DFT results

DFT (r2SCAN) gives Ti4GaAl5 in P4/m an energy above the convex hull of 12 meV atom⁻¹, a cohesive energy (E_coh) of 4.42 eV per atom, a N(EF) of 0.57 per eV per atom, a bare electronic specific heat coefficient γ of 13.5 mJ/(mol K²) and a crystallographic density Dx of 4.18 g/cm3.
PBEsol+DMFT gives Mo3VS8 in P-6m2 (at 3 GPa) an electronic heat capacity coefficient of 11.05 mJ/(mol K²).
r2SCAN+rVV10 gives melt-quenched amorphous Hf25.8Ti5.5Sr3.1O65.6 (remark: a learned potential made the glass) a vibrational entropy S_vib at 300 K of 2.45 k_B per atom and a ZPVE of 67.5 meV atom⁻¹.
PBEsol+DMFT gives Al4Pt5PdCa2 in Cmmm, no. 65 an electronic heat capacity coefficient of 5.40 mJ/(mol K²).
r2SCAN+rVV10 gives Ba2OTe in Cmcm, no. 63 a 50 K vibrational entropy of 33.2 J/(mol K), a 100 K vibrational entropy of 76.4 J/(mol K), a 200 K vibrational entropy of 133.6 J/(mol K), a 298 K vibrational entropy of 170.8 J/(mol K), a 600 K vibrational entropy of 238.8 J/(mol K) and a 1000 K vibrational entropy of 289.2 J/(mol K).
DFT (r2SCAN) predicts that InRu2La4 in P1, no. 1 has an energy above the convex hull of 69 meV atom⁻¹, a cohesive energy (E_coh) of 4.75 eV per atom, a N(EF) of 0.71 per eV per atom, a bare electronic specific heat coefficient γ of 11.76 mJ/(mol K²) and a crystallographic density Dx of 7.08 g/cm3.
DFT (r2SCAN) gives half-Heusler SnIrNb a CV,m at 50 K of 18.9 J/(mol K), a CV,m at 100 K of 47.1 J/(mol K), a CV,m at 200 K of 66.0 J/(mol K), a CV,m at 298 K of 70.5 J/(mol K), a CV,m at 600 K of 73.8 J/(mol K) and a CV,m at 1000 K of 74.4 J/(mol K).
DFT (r2SCAN) gives AuLaOTe in Cmme, no. 67 a 50 K vibrational entropy of 32.4 J/(mol K), a 100 K vibrational entropy of 70.8 J/(mol K), a 200 K vibrational entropy of 124.4 J/(mol K), a 298 K vibrational entropy of 160.4 J/(mol K), a 600 K vibrational entropy of 227.2 J/(mol K) and a 1000 K vibrational entropy of 277.6 J/(mol K).
DFT (r2SCAN) predicts that Co12Ca2P7 in P-6, no. 174 has an energy above the convex hull of 0.0 meV atom⁻¹, a cohesive energy (E_coh) of 4.66 eV per atom, a N(EF) of 0.23 per eV per atom, a bare electronic specific heat coefficient γ of 11.3 mJ/(mol K²) and a crystallographic density Dx of 6.72 g/cm3.
DFT (r2SCAN) predicts that SnGa2Au2 in P6_3/mmc, no. 194 has an energy above the convex hull of 0.0 meV atom⁻¹, a cohesive energy (E_coh) of 3.35 eV per atom, a N(EF) of 0.31 per eV per atom, a bare electronic specific heat coefficient γ of 3.70 mJ/(mol K²), a crystallographic density Dx of 10.62 g/cm3 and an energy of formation including the spin-orbit interaction of -0.218 eV per atom.
DFT (r2SCAN) gives Fe4ZrSi2 in Pnnm, no. 58 an energy above the convex hull of 19 meV atom⁻¹, a cohesive energy (E_coh) of 5.22 eV per atom, a N(EF) of 0.53 per eV per atom, a bare electronic specific heat coefficient γ of 8.82 mJ/(mol K²) and a crystallographic density Dx of 6.55 g/cm3. As measured, Fe4ZrSi2 (P42/mnm) has a density of 6.63 g/cm³.
DFT (r2SCAN) predicts that Mn in Im-3m has an energy above the convex hull of 0.0 meV atom⁻¹, a cohesive energy (E_coh) of 3.23 eV per atom, a N(EF) of 0.71 per eV per atom, a bare electronic specific heat coefficient γ of 1.66 mJ/(mol K²) and a crystallographic density Dx of 6.10 g/cm3. As measured, it has a density of 6.28 g/cm³ (δ). As measured, Mn (I-43m) has a cohesive energy of 67 kcal/mol (300 K). As measured, Mn (phase not stated) has a Sommerfeld coefficient of 13.8 mJ/(mol K²) (2 to 4 K).
PBEsol+DMFT predicts that Zn7Mo in Fm-3m, no. 225 has an electronic heat capacity coefficient of 6.336 mJ/(mol K²).
r2SCAN+U, harmonic gives Ba2CoSbO6 in P-6m2 an upper limit over lower limit of the lowest-frequency gap in the r2SCAN+U phonon spectrum (set to 1 without a gap) of 1.03, an E_ZPE (r²SCAN+U) of 60.3 meV atom⁻¹ and a vibrational entropy at 298 K (r2SCAN+U) of 224 J/(mol K).
PBEsol+DMFT predicts that MoP2 in C2/m, no. 12 (at p = 12 GPa) has an electronic heat capacity coefficient of 1.443 mJ/(mol K²).
DFT (r2SCAN) gives Li3Cd2PtO6 in C2/m an energy above the convex hull of 42 meV atom⁻¹, a cohesive energy (E_coh) of 3.85 eV per atom, a N(EF) of 0.35 per eV per atom, a bare electronic specific heat coefficient γ of 10.1 mJ/(mol K²), a crystallographic density Dx of 6.78 g/cm3 and an energy of formation including the spin-orbit interaction of -1.391 eV per atom.
r2SCAN+rVV10 gives amorphous Ge13Sn13Si11Te63 (remark: a learned potential made the glass) a vibrational entropy S_vib at 300 K of 5.57 k_B per atom and a ZPVE of 22.5 meV atom⁻¹.
DFT (r2SCAN) predicts that epsilon-SnCu3 in Pmmn, no. 59 has a 50 K vibrational entropy of 17.6 J/(mol K), a 100 K vibrational entropy of 56.8 J/(mol K), a 200 K vibrational entropy of 115.6 J/(mol K), a 298 K vibrational entropy of 153.2 J/(mol K), a 600 K vibrational entropy of 221.6 J/(mol K) and a 1000 K vibrational entropy of 272.0 J/(mol K).
PBEsol+DMFT gives ZrNi4In in F-43m an electronic heat capacity coefficient of 18.432 mJ/(mol K²).
DFT (r2SCAN) gives CmCuZnP2 in P3m1, no. 156 an energy above the convex hull of 0.0 meV atom⁻¹, a cohesive energy (E_coh) of 4.03 eV per atom, a N(EF) of 0.04 per eV per atom, a bare electronic specific heat coefficient γ of 0.11 ×10⁻⁴ k_B/K per atom, a crystallographic density Dx of 8.02 g/cm3 and a net magnetic moment of 7 μB per formula unit.
DFT (r2SCAN) predicts that CuRh2Ba2 in Immm, no. 71 has an energy above the convex hull of 41 meV atom⁻¹, a cohesive energy (E_coh) of 3.92 eV per atom, a N(EF) of 0.70 per eV per atom, a bare electronic specific heat coefficient γ of 8.30 mJ/(mol K²) and a crystallographic density Dx of 7.58 g/cm3.
DFT (r2SCAN) gives Ni2YLaSi2 in P-3m1, no. 164 an energy above the convex hull of 27 meV atom⁻¹, a cohesive energy (E_coh) of 5.22 eV per atom, a N(EF) of 0.81 per eV per atom, a bare electronic specific heat coefficient γ of 11.52 mJ/(mol K²) and a crystallographic density Dx of 5.76 g/cm3.
r2SCAN+rVV10 predicts that V2BaK4S8 in Ibam, no. 72 has a 50 K vibrational entropy of 75 J/(mol K), a 100 K vibrational entropy of 204 J/(mol K), a 200 K vibrational entropy of 396 J/(mol K), a 298 K vibrational entropy of 526 J/(mol K), a 600 K vibrational entropy of 774 J/(mol K) and a 1000 K vibrational entropy of 961 J/(mol K).
DFT (r2SCAN) predicts that CaPtCu in Imma has an energy above the convex hull of 0.0 meV atom⁻¹, a cohesive energy (E_coh) of 4.58 eV per atom, a N(EF) of 0.26 per eV per atom, a bare electronic specific heat coefficient γ of 1.86 mJ/(mol K²), a crystallographic density Dx of 9.47 g/cm3 and an energy of formation including the spin-orbit interaction of -0.678 eV per atom.
r2SCAN+rVV10 gives AgBiAuTe3 in P21/m an energy above the convex hull of 70 meV atom⁻¹, a cohesive energy (E_coh) of 2.93 eV per atom, a N(EF) of 0.43 per eV per atom, a bare electronic specific heat coefficient γ of 6.06 mJ/(mol K²), a crystallographic density Dx of 8.67 g/cm3 and an energy of formation including the spin-orbit interaction of -0.062 eV per atom.
DFT (r2SCAN) gives Cu2HoGe2 in I4/mmm, no. 139 an energy above the convex hull of 0.0 meV atom⁻¹, a N(EF) of 0.21 per eV per atom, a bare electronic specific heat coefficient γ of 2.45 mJ/(mol K²) and a crystallographic density Dx of 8.82 g/cm3.
PBEsol+DMFT predicts that MoS2 in R-3m, no. 166 has an electronic heat capacity coefficient of 2.907 mJ/(mol K²).
DFT (r2SCAN) gives monoclinic Cr3Se4 an energy above the convex hull of 0.0 meV atom⁻¹, a cohesive energy (E_coh) of 3.77 eV per atom, a N(EF) of 0.27 per eV per atom, a bare electronic specific heat coefficient γ of 4.41 mJ/(mol K²) and a crystallographic density Dx of 5.59 g/cm3. In the lab, it shows a density of 5.818 g/cm³ (monoclinic, NiAs-related, X-ray density, X-ray diffraction).
DFT (r2SCAN) predicts that SnRhPd2 in I-4m2, no. 119 has an energy above the convex hull of 56 meV atom⁻¹, a cohesive energy (E_coh) of 4.60 eV per atom, a N(EF) of 0.39 per eV per atom, a bare electronic specific heat coefficient γ of 3.68 mJ/(mol K²), a crystallographic density Dx of 11.45 g/cm3 and an energy of formation including the spin-orbit interaction of -0.369 eV per atom.
DFT (r2SCAN) gives Au13Ge2 in P-1 an energy above the convex hull of 71 meV atom⁻¹, a cohesive energy (E_coh) of 3.41 eV per atom, a N(EF) of 0.26 per eV per atom, a bare electronic specific heat coefficient γ of 9.2 mJ/(mol K²), a crystallographic density Dx of 16.44 g/cm3 and an energy of formation including the spin-orbit interaction of 0.073 eV per atom.
DFT (r2SCAN) gives Rh2Ni2GeSi in Pmc2_1, no. 26 an energy above the convex hull of 2 meV atom⁻¹, a cohesive energy (E_coh) of 5.36 eV per atom, a N(EF) of 0.65 per eV per atom, a bare electronic specific heat coefficient γ of 9.18 mJ/(mol K²) and a crystallographic density Dx of 9.49 g/cm3.
DFT (r2SCAN) gives Ca6Ag2S in P21/c an energy above the convex hull of 72 meV atom⁻¹, a cohesive energy (E_coh) of 2.99 eV per atom, a N(EF) of 0.70 per eV per atom, a bare electronic specific heat coefficient γ of 14.76 mJ/(mol K²) and a crystallographic density Dx of 2.86 g/cm3.